DFT results

* LiPb2NbO5 (P4mm), wavelength: 1064: crystal optics for second-harmonic generation (r²SCAN's bands, shifted to HSE06's gap) refractive-index anisotropy at 1064 nm 0.025